Simulation summary

formula, symmetry, theory, net magnetic moment [μB per atom]
lead diselenide, "P-3m1, no. 164", HSE06+D3, 0.00
TiWCrC3, "P3m1, no. 156", GGA-PBEsol, 0.28